DFT results

We ran derived from AMSET without the carriers' screening of phonons (r2SCAN's bands fitted to HSE06's, with spin-orbit coupling), and from the phonons' Boltzmann equation (r2SCAN+rVV10) on LaY3S6 [#11] and found that its maximum n-type thermoelectric figure of merit at 900 K (κL scaled from 300 K) is 0.179.